Computed values

Crystal	Space group	Theory	Remark	Result
MnO$_{6}$PtSr$_{2}$	Fm$\bar{3}$m, #225	DFT (r2SCAN)	-	ΔE$_{f}$ -2.07 eV per atom
Ba$_{2}$O$_{6}$TaY	Fm$\bar{3}$m, #225	DFT (r2SCAN)	without LO-TO splitting	highest Γ-point phonon frequency 826 1/cm
AsFe$_{6}$Rh	I4/mmm, #139	DFT (r2SCAN)	-	cell volume per atom 12.7 A^3/atom
Th$_{2}$Zn$_{17}$	R$\bar{3}$m, #166	DFT (r2SCAN)	-	ΔE$_{f}$ -0.26 eV per atom